MACE-MPA-0 (machine-learned potential) run on monoclinic Cu2GeSe3 (Cc) finished: volume of the conventional unit cell (24 atoms) = 533.2 Å³
PET-MAD-S 1.6 (machine-learned potential) run on LuScAsP (I-4m2) finished: volume of the conventional unit cell (Z = 4) = 332.5 Å³
r²SCAN+rVV10 run on triclinic C10H11FINO2 (P-1) finished: volume of the conventional unit cell (52 atoms) = 523.6 Å³
r²SCAN+SOC run on CuTi2Sb3 (P-4m2) finished: volume of the conventional unit cell (6 atoms) = 118.4 Å³
DFT (PBEsol) run on marcasite-type RuSb2 (Pnnm) finished: volume of the conventional unit cell (Z = 2) = 126.2 Å³
r2SCAN meta-GGA run on tetragonal BaBeZnAs2 (P4/nmm) finished: volume of the conventional unit cell = 214.3 Å³, number of atoms in the cell = 10
SCAN run on cubic double perovskite Ba2ZnWO6 finished: volume of the conventional unit cell = 533.6 Å³, number of atoms in the cell = 40
MACE-MPA-0 (machine-learned potential) run on Mn3Ag2Zn5 (P4/mmm) finished: volume of the conventional unit cell (10 atoms) = 146.3 Å³
r²SCAN+SOC run on trigonal MoSiGe (P3212) finished: volume of the conventional unit cell (Z = 3) = 127.3 Å³
PET-MAD-S 1.6 (machine-learned potential) run on tetragonal PtS finished: volume of the conventional unit cell (4 atoms) = 74.53 Å³
r²SCAN+rVV10 run on hexagonal Hf2ZnN (P63/mmc) finished: volume of the conventional unit cell (Z = 2) = 123.0 Å³
MACE-MPA-0 (machine-learned potential) run on tetragonal Ta2GaAg5 (P-4m2) finished: volume of the conventional unit cell (Z = 1) = 137.6 Å³
DFT (PBEsol) run on orthorhombic LaY2Cd (Pmm2) finished: volume of the conventional unit cell = 115.3 Å³, number of formula units Z = 1
r2SCAN meta-GGA run on LaSn2Ge (P4/mmm) finished: volume of the conventional unit cell = 102.9 Å³, number of formula units Z = 1, volume per atom = 25.73 Å³
DFT (PBEsol) run on orthorhombic CaMg2S3 (Immm) finished: volume of the conventional unit cell = 229.2 Å³, number of formula units Z = 2
rVV10 run on orthorhombic GeS (Pnma) finished: volume of the conventional unit cell (Z = 4) = 177.8 Å³
PBE+D3(BJ) run on NbPt3SSe7 (Pm) finished: volume of the conventional unit cell (Z = 1) = 244.6 Å³
DFT (PBEsol) run on Mn2CoPb3 (Cmmm) finished: volume of the conventional unit cell = 232.6 Å³, number of formula units Z = 2
HSE06 hybrid DFT run on tetragonal V2Cr3 (I4/mmm) finished: volume of the conventional unit cell = 117.5 Å³, number of formula units Z = 2
r²SCAN+rVV10 run on monoclinic Si24O47 (P2) finished: volume of the conventional unit cell (Z = 1) = 1011 Å³
r²SCAN+D3(BJ) run on orthorhombic CuC2N3 (Cmcm) finished: volume of the conventional unit cell = 308.0 Å³, number of atoms in the cell = 24
r²SCAN+rVV10 run on tetragonal Rb2TeCl2F4 (I4/mmm) finished: volume of the conventional unit cell = 469.8 Å³, number of atoms in the cell = 18
MACE-MPA-0 (machine-learned potential) run on monoclinic V2WTiO8 (Pm) finished: volume of the conventional unit cell (12 atoms) = 134.0 Å³, volume per atom = 11.16 Å³
r2SCAN meta-GGA run on Na2GeTeO6 (P21/c) finished: volume of the conventional unit cell (Z = 2) = 206.8 Å³
DFT-LDA run on Ge4F4I3Br (Cm) finished: volume of the conventional unit cell (Z = 2) = 504.8 Å³
DFT (PBEsol) run on monoclinic Cs2TiF2Br4 (C2/m) finished: volume of the conventional unit cell = 565.6 Å³, number of atoms in the cell = 18
DFT (PBEsol) run on cubic LiTiRhSi (F-43m) finished: volume of the conventional unit cell (16 atoms) = 206.1 Å³
PBE+U run on monoclinic CrFeP2O8 (P21/m) finished: volume of the conventional unit cell (24 atoms) = 278.6 Å³
r2SCAN meta-GGA run on triclinic Ga6Se (P-1) finished: volume of the conventional unit cell = 915.2 Å³, number of formula units Z = 6, volume per atom = 21.79 Å³
vdW-DF3-opt2 run on tetragonal BaCaW2O8 (I-4) finished: volume of the conventional unit cell = 358.3 Å³, number of atoms in the cell = 24
BLYP run on orthorhombic BaSrMg2In6 (C222) finished: volume of the conventional unit cell (20 atoms) = 634.8 Å³
PBEsol+D3 run on orthorhombic Lu2SO2 (Ima2) finished: volume of the conventional unit cell (20 atoms) = 318.6 Å³